DFT results

HgMg3Te4 in P-43m | HSE06 hybrid DFT | unit cell volume 273.0 Å³ | number of formula units Z 1
ordered Mg0.25Zn0.75S0.5Te0.5 in Amm2 | HISS | unit cell volume 394.8 Å³ | number of atoms in the cell 16